Calculated properties

Ir1 K1 O6 Pu1 [Imma] | r²SCAN+U | plasma frequency ω$_p$: 1.51 eV | √⟨v_F²⟩: 2.77 ×10⁵ m/s | ρ$_{0λ}$ product: 67.0 ×10⁻¹⁶ Ω m² | lowest plasma frequency ω$_p$: 0.89 eV | ħω_p (max): 2.28 eV | electrical resistivity times electron mean free path (ρ·λ) for transport along the best axis: 34.3 ×10⁻¹⁶ Ω m²
Ag2 Mg3 Zn1 [Cmmm] | r2SCAN | plasma frequency ω$_p$: 7.74 eV | √⟨v_F²⟩: 12.4 ×10⁵ m/s | ρ$_{0λ}$ product: 10.5 ×10⁻¹⁶ Ω m² | lowest plasma frequency ω$_p$: 7.58 eV | ħω_p (max): 8.03 eV | electrical resistivity times electron mean free path (ρ·λ) for transport along the best axis: 9.85 ×10⁻¹⁶ Ω m²
Ca1 Pd3 [R$\bar{3}$m] | r2SCAN | plasma frequency ω$_p$: 3.18 eV | √⟨v_F²⟩: 2.93 ×10⁵ m/s | ρ$_{0λ}$ product: 17.3 ×10⁻¹⁶ Ω m² | lowest plasma frequency ω$_p$: 2.53 eV | ħω_p (max): 3.46 eV | electrical resistivity times electron mean free path (ρ·λ) for transport along the best axis: 14.7 ×10⁻¹⁶ Ω m²
V4CrRu5 [P4/mmm] | r2SCAN | plasma frequency ω$_p$: 3.07 eV | √⟨v_F²⟩: 2.42 ×10⁵ m/s | ρ$_{0λ}$ product: 14.9 ×10⁻¹⁶ Ω m² | lowest plasma frequency ω$_p$: 1.71 eV | ħω_p (max): 3.56 eV | electrical resistivity times electron mean free path (ρ·λ) for transport along the best axis: 11.2 ×10⁻¹⁶ Ω m²